Simulation summary

Cu₃Sr₂As₄ in P-4m2, #115; r2SCAN; real part of the dielectric constant at a wavelength of 633 nm 3.8; imaginary permittivity ε″ at 633 nm 16
Au₄Pt in Cmmm, #65; r2SCAN; real part of the dielectric constant at a wavelength of 633 nm -7.2; imaginary permittivity ε″ at 633 nm 14